1. covellite CuS (P6_3/mmc): revTPSS net moment per formula unit 0.00 μB
2. INaO6V (P312): r²SCAN net moment per formula unit 0.00 μB
3. Mn2Ni8ScTa (P-4m2): r²SCAN net moment per formula unit 9.93 μB
4. L10 CoPt: WC net moment per formula unit 2.19 μB
5. Bi2MoTe2 (R-3m): r2SCAN+rVV10 net moment per formula unit 0.00 μB
6. GaSnNO4 (Pc): r2SCAN+rVV10 net moment per formula unit 0.00 μB
7. Ge2Nb (Cmcm): r²SCAN net moment per formula unit 0.00 μB
8. IrSi2TiY2 (P-4m2): WC net moment per formula unit 0.32 μB
9. LuPt2Zn (Fm-3m): r²SCAN net moment per formula unit 0.00 μB
10. F30H11LiN6Sc12 (P1): r²SCAN net moment per formula unit 0.00 μB
11. Ni3Co (P63/mmc): HISS (remark: doubtful: the run may have ended in a false, metastable or unconverged electronic or spin state) net moment per formula unit 4.27 μB
12. CrCs2F6K (Fm-3m): r²SCAN net moment per formula unit 3.0 μB
13. Ca3SeTe2 (P-3m1): r2SCAN+rVV10 net moment per formula unit 0.00 μB
14. Br4K2Pd (P4/mmm): HSE06+D3 net moment per formula unit 0.00 μB
15. Cu4Ga3Hg8RhS16 (I-4): r²SCAN net moment per formula unit 2.00 μB
16. Cr3Fe (Cmcm): r²SCAN (remark: another spin order may be lower) net moment per formula unit 2.19 μB
17. HgPm6Se4 (Cmcm): r2SCAN+rVV10 (remark: 4f moments left out; the magnetic order is undecided) net moment per formula unit 0.80 μB
18. SrCoTi2O6 (Pmn21): r2SCAN+U (remark: the magnetic order is undecided) net moment per formula unit 0.00 μB
19. FeP3V4 (P6_322): PBE net moment per formula unit 0.00 μB
20. 4H-Br2Cd: HSE06+D3 net moment per formula unit 0.00 μB
21. FeLiNO4 (Pnma): HSE06 (remark: not the ground state) net moment per formula unit 4.00 μB
22. CsCuHfBr6 (P1): r2SCAN+rVV10 net moment per formula unit 0.00 μB
23. FeGa (Cmcm): vdW-DF2 (remark: not the ground state) net moment per formula unit 1.87 μB
24. CaIrSi (P4/nmm): r2SCAN+rVV10 net moment per formula unit 0.00 μB
25. NaLi2Hg2Zn7In3S15 (Cm): r²SCAN net moment per formula unit 0.00 μB
26. Li3NNa (R3m): r2SCAN+rVV10 net moment per formula unit 0.00 μB
27. Al2O7Si2 (C2/c): r²SCAN net moment per formula unit 0.00 μB
28. FeB-type MnB (Pnma): r2SCAN+D3 net moment per formula unit 2.07 μB
29. Ag3InTe4Tl2 (P2_1/m): r2SCAN+rVV10 net moment per formula unit 0.00 μB
30. Pr2Ti2O7 (Fd-3m): HSE06 (remark: 4f moments left out) net moment per formula unit 0.00 μB
31. BiFO (P2_13): r²SCAN net moment per formula unit 0.00 μB
32. TlBiTe2 (R-3m): r2SCAN+rVV10 net moment per formula unit 0.00 μB